Computed values

compound & symmetry & method & result \\
\hline
2H-molybdenum disulphide & - & r2SCAN+rVV10 & unit cell volume (Z = 2) 108.4 Å³ \\
vanadium(V) oxyfluoride & Cmc21, no. 36 & rVV10 & cell volume 256.3 Å³; number of atoms in the cell 20 \\
CsCoO(BO3) & P1, no. 1 & r2SCAN+U & unit-cell volume 123.3 Å³; number of formula units Z 1 \\
B2Sc3N5 & R3m, no. 160 & MACE-MPA-0 (machine-learned potential) & unit cell volume (hexagonal axes, 30 atoms) 333.9 Å³ \\
L11 PtCo & - & PBE & unit-cell volume (hexagonal axes, Z = 3) 81.69 Å³ \\
MgIn3Ga2O8 & Imm2, no. 44 & HSE06 & unit cell volume 343.4 Å³; number of formula units Z 2 \\
SnGe2O6 & C2/c, no. 15 & rigid-ion Morse (force field) & volume of the conventional unit cell 492.9 Å³; number of atoms in the cell 36 \\
VCo3B2 & P6/mmm, no. 191 & PET-OMat-S (machine-learned potential) & volume of the unit cell 57.33 Å³; number of atoms in the cell 6 \\
orthorhombic SiSe2 & Ibam & r2SCAN+D3(BJ) & volume of the conventional unit cell (12 atoms) 335.6 Å³; volume per atom 27.97 Å³ \\
Ti10PbSi & C2/m, no. 12 & HSE06 & unit-cell volume (24 atoms) 410.2 Å³ \\
Zn2SbTe & P-6m2, no. 187 & MACE-MPA-0 (machine-learned potential) & unit cell volume 94.86 Å³; number of formula units Z 1 \\
MnWF6 & R-3 & r2SCAN & conventional cell volume (hexagonal axes) 400.8 Å³; number of formula units Z 3; volume per atom 16.70 Å³ \\
Sc2GaAl3 & R-3m & r2SCAN & conventional cell volume (hexagonal axes) 318.4 Å³; number of atoms in the cell 18; volume per atom 17.69 Å³ \\
Ta3WNi2 & Fmm2, no. 42 & EAM (force field) & cell volume 360.9 Å³; number of formula units Z 4 \\
ordered Cd0.25Zn0.75S & P-43m, no. 215 & r2SCAN & conventional cell volume 167.4 Å³; number of atoms in the cell 8; volume per atom 20.93 Å³ \\
LuCo3B2 & P6/mmm, no. 191 & BLYP & unit-cell volume 66.24 Å³; number of formula units Z 1 \\
ordered Sn0.0625Ge0.5625Si0.375 & P3m1, no. 156 & GFN1-xTB (tight binding) & unit-cell volume 379.9 Å³; number of atoms in the cell 16; volume per atom 23.74 Å³ \\
GeTi3O8 & R3m, no. 160 & MACE-MPA-0 (machine-learned potential) & unit cell volume (hexagonal axes) 862.7 Å³; number of atoms in the cell 36; volume per atom 23.96 Å³ \\
Sn5SSe4 & R-3m, no. 166 & PET-OMat-S (machine-learned potential) & conventional cell volume (hexagonal axes) 815.8 Å³; number of formula units Z 3 \\
KGaTe2 & C2/c & r2SCAN+rVV10 & conventional cell volume (Z = 16) 2241 Å³; volume per atom 35.01 Å³ \\
KNa2Cu2AgP2 & C2/m & r2SCAN & unit cell volume (Z = 2) 329.1 Å³; volume per atom 20.57 Å³ \\
In2GaAlS6 & P-6m2, no. 187 & PBEsol & cell volume 206.3 Å³; number of formula units Z 1 \\
rock-salt hafnium monoboride & - & r2SCAN & unit cell volume 112.5 Å³; number of atoms in the cell 8 \\
cesium silver bismuth chloride double perovskite & Fm-3m, no. 225 & PBEsol & conventional cell volume (Z = 4) 1215 Å³; volume per atom 30.38 Å³ \\